First-principles data

LaRhIn$_{2}$ (Cmcm) by r2SCAN => electric field gradient (EFG) V$_{zz}$ at indium nuclei 7.54 ×10²¹ V/m², quadrupole asymmetry parameter for indium 0.11, absolute value of the nuclear quadrupole coupling constant of indium 141 MHz, highest pure quadrupole resonance frequency of indium 23.4 MHz
monolayer HfSe2 on Ga(010) by r2SCAN+rVV10 with HSE06 band edges (remark: this method failed a lab check: a barrier's change between two contacts, against spectra) => Schottky barrier to the conduction band 0.219 eV, Schottky barrier to the valence band 0.917 eV
SrAl4O7 (C2/c), -1% biaxial strain in the (001) plane by r2SCAN => lowest Γ-point phonon frequency excluding acoustic modes (imaginary reported as negative) 97.22 cm⁻¹, mean high-frequency relative permittivity 2.666, static refractive index n(0) averaged over directions 1.633 [experiment: unstrained SrAl4O7 (C2/c): refractive index = 1.623 (at 589 nm, middle principal value)]
La2Tc2O9 (P-1) by r2SCAN => density of states effective mass for electrons 5.7 m₀, effective density of states in the conduction band at room temperature 3.4e+20 cm^-3, energy distance to the next-lowest conduction band with the same spin orientation 0.03 eV, m$_{h}$* 6.7 m₀, density-of-states mass m$_{d}$* for holes 10 m₀, effective density of states in the valence band at room temperature 8.2e+20 cm^-3
RbBaYCl$_{6}$ (P$\bar{3}$1c) by HSE06 => calculated direct band gap 6.72 eV, calculated band gap with SOC 6.64 eV
BaYIO$_{6}$ (P312) by r2SCAN => CBM effective mass 0.64 m₀
Sr$_{4}$CoRe$_{2}$O$_{12}$ (R$\bar{3}$m) by r2SCAN+U => magnetic moment 0.00 Bohr magnetons per atom
Sc$_{2}$HI$_{3}$ (C2/m) by r2SCAN+rVV10 => mean Bader charge on scandium atoms 1.48 e, mean Bader charge on hydrogen atoms -0.91 e, mean Bader charge on iodine atoms -0.68 e